First-principles data

r²SCAN shifted to the HSE06 gap run on YZnInS3 in Cmcm finished: refractive index n (λ → ∞) = 2.53, electronic contribution to the dielectric constant = 6.39, refractive index at 589 nm = 2.72, birefringence Δn at long wavelengths = 0.053, birefringence value (Δn) at λ = 589 nm = 0.064, direct optical absorption onset E_onset at 1 μm⁻¹ = 2.90 eV
r²SCAN shifted to the HSE06 gap run on AgPb2PuO6 in R3 finished: refractive index n (λ → ∞) = 2.64, electronic contribution to the dielectric constant = 6.99, refractive index at 589 nm = 3.02, birefringence Δn at long wavelengths = 0.078, birefringence value (Δn) at λ = 589 nm = 0.088, direct optical absorption onset E_onset at 1 μm⁻¹ = 2.34 eV
r²SCAN shifted to the HSE06 gap run on KCeNbO5 in C2/c finished: refractive index n (λ → ∞) = 1.87, electronic contribution to the dielectric constant = 3.50, refractive index at 589 nm = 1.91, birefringence Δn at long wavelengths = 0.155, birefringence value (Δn) at λ = 589 nm = 0.172, constringence = 28
r²SCAN shifted to the HSE06 gap run on Mg5Si2O8F2 in P21/c finished: refractive index n (λ → ∞) = 1.58, electronic contribution to the dielectric constant = 2.49, refractive index at 589 nm = 1.59, birefringence Δn at long wavelengths = 0.017, birefringence value (Δn) at λ = 589 nm = 0.018, constringence = 83 [lab value: refractive index 1.634 (chondrodite, at 589 nm, greatest principal value), size of the birefringence 0.03 (chondrodite)]
r²SCAN shifted to the HSE06 gap run on abhurite (Sn21O6(OH)14Cl16) finished: refractive index n (λ → ∞) = 2.11, electronic contribution to the dielectric constant = 4.44, refractive index at 589 nm = 2.20, birefringence Δn at long wavelengths = 0.109, birefringence value (Δn) at λ = 589 nm = 0.133, constringence = 17
r²SCAN+rVV10 shifted to the HSE06 gap run on Sr2YGaTe5 in Cmc21 finished: refractive index n (λ → ∞) = 2.79, electronic contribution to the dielectric constant = 7.78, refractive index at 589 nm = 3.05, birefringence Δn at long wavelengths = 0.150, birefringence value (Δn) at λ = 589 nm = 0.180, direct optical absorption onset E_onset at 1 μm⁻¹ = 1.33 eV
r²SCAN+rVV10 shifted to the HSE06 gap run on RbNb4Br11 in Pmma finished: refractive index n (λ → ∞) = 2.61, electronic contribution to the dielectric constant = 6.80, refractive index at 589 nm = 2.46, birefringence Δn at long wavelengths = 0.513, birefringence value (Δn) at λ = 589 nm = 0.538, direct optical absorption onset E_onset at 1 μm⁻¹ = 1.29 eV
r²SCAN+U shifted to the HSE06 gap run on CaFe4(PO4)4 in P-1 finished: refractive index n (λ → ∞) = 1.73, electronic contribution to the dielectric constant = 2.99, refractive index at 589 nm = 1.77, birefringence Δn at long wavelengths = 0.055, birefringence value (Δn) at λ = 589 nm = 0.075, direct optical absorption onset E_onset at 1 μm⁻¹ = 2.23 eV
r²SCAN shifted to the HSE06 gap run on Sr4AlTaO8 in Cmmm finished: refractive index n (λ → ∞) = 1.92, electronic contribution to the dielectric constant = 3.67, refractive index at 589 nm = 1.95, birefringence Δn at long wavelengths = 0.011, birefringence value (Δn) at λ = 589 nm = 0.014, constringence = 38
r²SCAN shifted to the HSE06 gap run on Pa2PoO7 in R-3m finished: refractive index n (λ → ∞) = 2.36, electronic contribution to the dielectric constant = 5.57, refractive index at 589 nm = 2.44, birefringence Δn at long wavelengths = 0.048, birefringence value (Δn) at λ = 589 nm = 0.055, constringence = 23
r²SCAN+rVV10 shifted to the HSE06 gap run on Na2Bi2PaSe6 in C2/m finished: refractive index n (λ → ∞) = 2.65, electronic contribution to the dielectric constant = 7.00, refractive index at 589 nm = 2.84, birefringence Δn at long wavelengths = 0.279, birefringence value (Δn) at λ = 589 nm = 0.371, direct optical absorption onset E_onset at 1 μm⁻¹ = 2.30 eV
r²SCAN+U+rVV10 shifted to the HSE06 gap run on VI2Br in C2/m finished: refractive index n (λ → ∞) = 2.36, electronic contribution to the dielectric constant = 5.58, refractive index at 589 nm = 2.88, birefringence Δn at long wavelengths = 0.257, birefringence value (Δn) at λ = 589 nm = 1.550, direct optical absorption onset E_onset at 1 μm⁻¹ = 1.69 eV
r²SCAN+rVV10 shifted to the HSE06 gap run on C13H9BrF5N in Pc finished: refractive index n (λ → ∞) = 1.69, electronic contribution to the dielectric constant = 2.84, refractive index at 589 nm = 1.72, birefringence Δn at long wavelengths = 0.158, birefringence value (Δn) at λ = 589 nm = 0.177, constringence = 27
r²SCAN shifted to the HSE06 gap run on BaTa2F12 in P1 finished: refractive index n (λ → ∞) = 1.49, electronic contribution to the dielectric constant = 2.21, refractive index at 589 nm = 1.50, birefringence Δn at long wavelengths = 0.032, birefringence value (Δn) at λ = 589 nm = 0.034, constringence = 71
r²SCAN shifted to the HSE06 gap run on SrAgCrSe3 in P21/m finished: refractive index n (λ → ∞) = 2.98, electronic contribution to the dielectric constant = 8.89, refractive index at 589 nm = 3.58, birefringence Δn at long wavelengths = 0.161, birefringence value (Δn) at λ = 589 nm = 0.425, direct optical absorption onset E_onset at 1 μm⁻¹ = 1.41 eV
r²SCAN+rVV10 shifted to the HSE06 gap run on α-bismuth(I) iodide finished: refractive index n (λ → ∞) = 3.14, electronic contribution to the dielectric constant = 9.88, refractive index at 589 nm = 3.84, birefringence Δn at long wavelengths = 0.304, birefringence value (Δn) at λ = 589 nm = 0.349, direct optical absorption onset E_onset at 1 μm⁻¹ = 1.28 eV